Within vdW-DF3-opt2, monoclinic NbTeS4 (P21/c) (without spin polarization) is found to have a calculated energy band gap of 0.00 eV. Within HSE06, orthorhombic Y4La (Cmmm) is found to have a calculated energy band gap of 0.00 eV. Within HSE06, tetragonal Hf2Ce2O5S2 (I4/mmm) is found to have a calculated energy band gap of 2.49 eV. orthorhombic dipotassium selenide (K2Se) (Pnma) was studied in HSE06, where its calculated energy band gap equals 2.86 eV. Within GW (G0W0@HSE06), tetragonal rutile tin(IV) oxide is found to have a calculated energy band gap of 3.49 eV. When SnO2 (P42/mnm) is measured, the band gap is 3.62 eV (300 K). Within LDA, orthorhombic In4RhCo (Pmmm) (2/2 superlattice) is found to have a calculated energy band gap of 0.00 eV. Within HSE06, Tl2HgSnTe4 (I-42m) is found to have a calculated energy band gap of 0.46 eV. Within DD-RSH-CAM with spin-orbit coupling, Ba5Ga6O14 (Cmc21) is found to have a calculated energy band gap of 6.29 eV. Within PBEsol+DMFT, PtMn8 (I4/mmm) is found to have a calculated energy band gap of 0.00 eV. CsAgBi2O4 (C2/m) was studied in HSE06, where its calculated energy band gap equals 2.97 eV. C4H16Cl6N2Pt (Immm) (-0.8% uniaxial strain along [100]) was studied in WC, where its calculated energy band gap equals 2.19 eV. tetragonal barium tellurate (BaTeO4) (I41/a) was studied in HSE06, where its calculated energy band gap equals 4.63 eV. Within HSE06, orthorhombic Ti2Cd2BaO7 (Imm2) is found to have a calculated energy band gap of 3.28 eV. Within HSE06, triclinic NiCu2Rb2Cl6 (P-1) is found to have a calculated energy band gap of 3.09 eV. Within HSE06, rhombohedral ZrMgSr3O6 (R-3c) is found to have a calculated energy band gap of 5.61 eV. orthorhombic ScGe2NbO6 (Amm2) was studied in evGW0@r2SCAN, where its calculated energy band gap equals 4.79 eV. monoclinic GeNTe (Cm) was studied in HSE06, where its calculated energy band gap equals 1.59 eV. tetragonal ZnRhRuTi(110) surface (P4mm) (8.6 Å thin film) was studied in LDA, where its calculated energy band gap equals 0.00 eV. Within HSE06, cubic Sc2Fe2O7 (Fd-3m) is found to have a calculated energy band gap of 0.00 eV. Within HSE06, cubic HgMgNaSb (F-43m) is found to have a calculated energy band gap of 0.52 eV. alpha-TeVO4 (ε_biax = +1.5% in the (100) plane) was studied in r²SCAN, where its calculated energy band gap equals 0.88 eV. Ir3TiAl4 (P2/m) (on the lattice of Ir3CuAl4) was studied in PBEsol+DMFT, where its calculated energy band gap equals 0.00 eV. monoclinic C14H8ClCuN4 (P2/c) was studied in HSE06, where its calculated energy band gap equals 1.46 eV. Within r2SCAN+U+rVV10, triclinic Rh2NiF12 (P-1) is found to have a calculated energy band gap of 0.37 eV.